First-principles data

r²SCAN+rVV10 run on Cu2Ir3Pt4 (space group P-3m1) finished: unit-cell volume (9 atoms) = 126.4 Å³, volume per atom = 14.04 Å³
PET-OMAD-S (machine-learned potential) run on Ag3CuS2Se4Si2 (space group P1) finished: unit-cell volume (12 atoms) = 259.0 Å³